Computed values

According to r2SCAN, Mn2P (space group Cmcm) has a density ρ of 6.10 g/cm3, a cohesion energy of 3.61 eV per atom and a total density of states (TDOS) at EF of 0.541 per eV per atom. Experiment gives Mn2P (P-62m) a density of 6.33 g/cm³.
According to r2SCAN, Co4 Si7 Zr4 (space group I4/mmm) has a net magnetic moment μ of 0.00 μB/atom.